Calculated properties

CsLuO2 (R-3m) by r2SCAN → unit cell volume (hexagonal axes, 12 atoms) 213.4 Å³, volume per atom 17.78 Å³
CdMg2SeTe2 (P3m1) by PET-MAD-S 1.6 (machine-learned potential) → unit cell volume (Z = 1) 189.9 Å³, volume per atom 31.64 Å³
CuTiRuO6 (Pna2_1) by r2SCAN → cell volume 365.0 Å³, number of atoms in the cell 36, volume per atom 10.14 Å³
Cu3Mg2TaO6 (P6_3/mcm) by r2SCAN → volume of the unit cell (24 atoms) 282.5 Å³
NiPt (I4_1/amd) by r2SCAN → cell volume (8 atoms) 105.1 Å³, volume per atom 13.14 Å³
metallic rhodium by PBEsol → unit cell volume 54.00 Å³, number of atoms in the cell 4
Sr3YPt8 (R3m) by r2SCAN → unit cell volume (hexagonal axes) 705.2 Å³, number of formula units Z 3
La2Sn (I4/mmm) by r²SCAN+rVV10 → cell volume V 188.2 Å³, number of formula units Z 2, volume per atom 31.37 Å³
copper dialuminide (I4/mmm) by LDA → unit cell volume 83.21 Å³, number of atoms in the cell 6
BaPd3Ga2 (P6/mmm) by r2SCAN → unit cell volume (6 atoms) 115.3 Å³
MnSnF6 (R-3) by PET-OMat-S (machine-learned potential) (remark: not the ground state) → volume of the conventional unit cell (hexagonal axes, Z = 3) 385.7 Å³
ZrTeI (P-1) by r²SCAN+rVV10 → cell volume (Z = 2) 198.0 Å³, volume per atom 33.00 Å³
ordered Hf0.25Ti0.75 (Pm-3m) by LAK → volume of the unit cell (4 atoms) 78.38 Å³
Co2I3Cl (P42nm) by r²SCAN+rVV10 → cell volume V 385.6 Å³, number of atoms in the cell 12
Zr2TiS4Se2 (P3m1) by r²SCAN+D3(BJ) → unit-cell volume 201.5 Å³, number of formula units Z 1, volume per atom 22.39 Å³
Ta3In3Al2 (P-62m) by SevenNet-l3i5 (machine-learned potential) → unit cell volume (Z = 1) 150.5 Å³, volume per atom 18.82 Å³
Na2ZnGeS4 (C2/c) by r2SCAN → unit cell volume 1392 Å³, number of atoms in the cell 64
Cu3HgMnSbO6 (C2) by r²SCANh → conventional cell volume (Z = 2) 325.7 Å³
CoCuAl (I4mm) by r2SCAN → volume of the unit cell 69.39 Å³, number of atoms in the cell 6, volume per atom 11.56 Å³
Yb2(C3H2O6)3·6H2O (R32) by r²SCAN+rVV10 → unit cell volume (hexagonal axes) 1577 Å³, number of atoms in the cell 159, volume per atom 9.920 Å³
KC6O3NH2Cl2 (P-1) by r²SCAN+rVV10 → unit-cell volume 408.0 Å³, number of formula units Z 2
Nd2Ir2O7 (Fd-3m) by r2SCAN → unit cell volume 1122 Å³, number of formula units Z 8, volume per atom 12.75 Å³
HfZr2Ga2 (P4/mbm) by r²SCAN+rVV10 → cell volume V 194.8 Å³, number of formula units Z 2
LiTlSnF4 (P2_1/m) by r2SCAN → conventional cell volume 237.9 Å³, number of atoms in the cell 14, volume per atom 16.99 Å³
Sc2Mn2Ni3Rh (Fmmm) by SevenNet-0 (machine-learned potential) (remark: doubtful: it relaxed to a cell whose proportions differ from the given one's by over 8%) → cell volume V 464.3 Å³, number of atoms in the cell 32
RuIr3 (Pmmm) by TM → volume of the conventional unit cell 55.73 Å³, number of formula units Z 1
Ba2ZnBi2 (Ibam) by PBEsol → conventional cell volume (Z = 4) 727.8 Å³, volume per atom 36.39 Å³
Ti2NiSi2 (P4/mbm) by HISS → cell volume 134.1 Å³, number of atoms in the cell 10
Ca3RuFe2O9 (P-3m1) by r²SCAN+rVV10 → volume of the conventional unit cell 164.4 Å³, number of formula units Z 1
Cu3Au-type Pt3Pb by PET-OMat-S (machine-learned potential) → volume of the unit cell (Z = 1) 70.34 Å³, volume per atom 17.58 Å³
In2Ti5O11 (P2_1/m) by r²SCAN+U+rVV10 → unit cell volume 586.1 Å³, number of atoms in the cell 36, volume per atom 16.28 Å³
Cd2LaNi (Cmcm) by PBEsol → unit-cell volume 334.7 Å³, number of formula units Z 4, volume per atom 20.92 Å³